Calculated properties

* tetragonal ScZrMnCo (P4mm, No. 99): PET-OMat-S (machine-learned potential) volume of the conventional unit cell 64.07 Å³, number of formula units Z 1, volume per atom 16.02 Å³
* tetragonal Ba<sub>2</sub>V<sub>2</sub>Se<sub>2</sub>OF<sub>2</sub> (I4/mmm, No. 139): MACE-MPA-0 (machine-learned potential) (remark: not the ground state) volume of the conventional unit cell 366.4 Å³, number of atoms in the cell 18
* orthorhombic CrB<sub>31</sub>N<sub>32</sub> (Imm2, No. 44): r2SCAN+rVV10 cell volume (128 atoms) 1149 Å³
* TiNb2N3 (I4/mmm): rSCAN conventional cell volume (12 atoms) 123.7 Å³
* BaLaZr2AsO5 (P4/nmm): r2SCAN unit cell volume (Z = 2) 343.0 Å³
* orthorhombic Mg<sub>2</sub>AuAs (Amm2, No. 38): r2SCAN unit cell volume 154.4 Å³, number of atoms in the cell 8, volume per atom 19.30 Å³
* Zn3CdHg2S6 (P1): r2SCAN conventional cell volume 269.8 Å³, number of atoms in the cell 12
* rhombohedral La<sub>3</sub>FeBi (R3m, No. 160): MACE-MPA-0 (machine-learned potential) unit cell volume (hexagonal axes, 15 atoms) 447.3 Å³
* monoclinic RbTlIn<sub>2</sub>Cl<sub>4</sub> (P2/m, No. 10): r2SCAN volume of the unit cell (Z = 1) 268.8 Å³
* trigonal Al<sub>6</sub>NP<sub>2</sub>As<sub>3</sub> (P3m1, No. 156): r2SCAN cell volume (12 atoms) 237.9 Å³
* monoclinic InGa<sub>2</sub>P<sub>2</sub>Bi (Cm, No. 8): r2SCAN volume of the unit cell 305.1 Å³, number of atoms in the cell 12
* rhombohedral Cd<sub>2</sub>SeTe (R3m, No. 160): r2SCAN cell volume V (hexagonal axes) 384.0 Å³, number of formula units Z 3